Simulation summary

At the MACE-MPA-0 (machine-learned potential) level, Ir4Ni4Ge3Si5 (Pm) shows a volume of the unit cell of 223.4 Å³, a number of formula units Z of 1 and a volume per atom of 13.96 Å³. At the SevenNet-0 (machine-learned potential) level, ThZr2O6 (C2/m) shows a cell volume of 271.3 Å³ and a number of atoms in the cell of 18. At the MACE-MPA-0 (machine-learned potential) level, InO$_3$Sc (R3c) shows a unit cell volume (hexagonal axes) of 378.7 Å³ and a number of formula units Z of 6. At the rev-vdW-DF2 level, MoSeTe (Pm) shows a unit cell volume of 280.3 Å³ and a number of atoms in the cell of 12. At the SevenNet-l3i5 (machine-learned potential) level, AuInO (P4/mmm) (remark: doubtful: it relaxed to a cell whose proportions differ from the given one's by over 8%) shows a unit cell volume of 50.98 Å³ and a number of atoms in the cell of 3. At the PBEsol level, Pd2AuSn (Fm-3m) shows a conventional cell volume of 263.5 Å³ and a number of atoms in the cell of 16. According to PBEsol, Fe$_2$IrNi$_2$ (R-3m) (remark: not the ground state) has a cell volume (hexagonal axes, 15 atoms) of 174.6 Å³. According to r2SCAN, Ta2V3Co (R-3m) has a unit cell volume (hexagonal axes, 18 atoms) of 257.0 Å³. According to PBEsol, BeGeHgSe$_4$ (I-4) has a unit cell volume of 330.0 Å³ and a number of atoms in the cell of 14. At the r2SCAN level, LuPdPtSn (F-43m) shows a unit cell volume (16 atoms) of 297.4 Å³ and a volume per atom of 18.59 Å³. According to EAM (force field), dhcp Al has a conventional cell volume of 67.42 Å³ and a number of atoms in the cell of 4. According to vdW-DF2, Ti6TaSiC4 (P-6m2) has a cell volume V (12 atoms) of 158.3 Å³ and a volume per atom of 13.19 Å³. According to r2SCAN, Nb$_3$Si$_2$Sn$_2$Ti (P-6m2) has a cell volume (16 atoms) of 304.8 Å³. According to WC, Cu$_2$Ni$_3$Y (P6/mmm) has a volume of the conventional unit cell of 80.77 Å³ and a number of formula units Z of 1. At the r2SCAN+U level, Fe$_2$O$_5$Ti (C2/c) shows a cell volume V of 335.7 Å³ and a number of formula units Z of 4. At the BLYP level, Cu2ZnSnSe4 (I-42m) shows a unit cell volume of 409.3 Å³ and a number of formula units Z of 2.